Calculated properties

Formula, Space group, Case, Functional, Remark, Result
YPd6As4, No. 187, -, r²SCAN, -, ρλ along the worst axis 33.1 ×10⁻¹⁶ Ω m²
Hf2Nb2CN2, No. 44, -, HSE, -, ΔEf -1.14 eV atom⁻¹
HfAuAg, No. 107, -, GGA-PBEsol, without LO-TO splitting, maximum zone-center phonon frequency (no LO-TO splitting) 170 cm-1
1T-Li2NiO2(0001) surface, -, t_film = 14.8 Å, PBEsol+U, -, magnetic moment 0.40 μ_B/atom
Bi12GeO20, I23, electrons, r2SCAN + SOC, -, largest ratio of power factor to scattering time at 300 K 6.5 ×10¹⁰ W/(m K² s); largest ratio of power factor to scattering time at 600 K 14 ×10¹⁰ W/(m K² s); largest ratio of power factor to scattering time at 900 K 19 ×10¹⁰ W/(m K² s)
Zr5Te6, No. 164, -, r2SCAN+rVV10, -, minimum zirconium–tellurium bond distance d_min 2.84 Å
Rb2CaCd2O4, No. 12, temperature: 300 K, r²SCAN, -, median mean free path of heat-carrying phonons 21 nm; median group speed of heat-conducting phonon modes 2.2 km/s; median τph (heat carriers) 9.7 ps
SnI2, No. 12, -, r2SCAN + SOC, -, σ/τ at zero doping and T = 900 K 0.00016 ×10¹⁸ per Ω m s
BaPtBi, No. 74, -, r2SCAN+rVV10, -, average Bader volume of Ba 27.8 Å^3; average Bader volume of Pt 27.3 Å^3; average Bader volume of Bi 38.4 Å^3
MgAs2Se4, No. 166, -, r2SCAN+rVV10, -, frequency of the highest phonon mode 310 cm-1; highest longitudinal-optic mode frequency at the Brillouin zone centre 310 cm-1; first moment of the normalized phonon density of states 137 cm-1; Debye temp. (from avg. phonon frequency) 263 K; maximum phonon gap 0 cm-1; energy of zero-point lattice vibrations 25.5 meV atom⁻¹
Sc14Os3Te8, No. 128, -, r2SCAN+rVV10, -, maximum local magnetic moment 0.35 μB; μ0M 0.00 T; absolute value of the spin polarization at EF 0.00 %; energy of the lowest non-ferromagnetic order relative to the ferromagnetic state -5 meV per magnetic atom
Ti(0001) bonded to RuO2(110), -, -, r2SCAN+rVV10, the interface didn't stay intact; this method failed its lab check, work of separation (WoS) 7.48 J/m^2; adhesion work (no more than twice the surface energy of the metal) 4.81 J/m^2; Young–Dupré contact angle 0 degrees
cotunnite-type CaH2, Pnma, -, optB86b-vdW, -, magnetic moment 0.00 μ_B/atom
Sb4GaAs5, No. 82, lattice fixed to that of In4GaAs5, r²SCAN, -, mean density of states in a window of roughly ±0.2 eV centred on EF 0.472 states/eV per atom
SrHfSiO5, C2/c, holes, HSE06 + SOC, -, "S (600 K, doping 1e+18 cm⁻³) 766 μV K⁻¹; S (600 K, doping 1e+19 cm⁻³) 567 μV K⁻¹; S (600 K, doping 1e+20 cm⁻³) 369 μV K⁻¹; S (600 K, doping 1e+21 cm⁻³) 169 μV K⁻¹"
Ag3I2F, No. 63, -, r2SCAN+rVV10, -, effective mass of electrons along the crystallographic b axis 0.25 m0; effective mass of electrons along the crystallographic c axis 0.32 m0; effective electron mass in the a direction 0.49 m0